LiCaN in Pnma by r2SCAN+rVV10 -> magnetic moment per formula unit 0.00 μB
monoclinic Ga4CdSb4Te in #8 by r2SCAN+rVV10 -> total magnetization per formula unit 0.00 μB